DFT results

## RbPuAu2Sb2 [#164]
r2SCAN+rVV10 results
absolute value of eQV_zz/h at the antimony nucleus: 331 MHz
highest Sb NQR frequency: 99.3 MHz

## Mg2Co3Sb [R-3m]
r2SCAN meta-GGA results
average Bader charge of Mg: 1.59 e
average Bader charge of Co: -0.73 e
average Bader charge of Sb: -0.98 e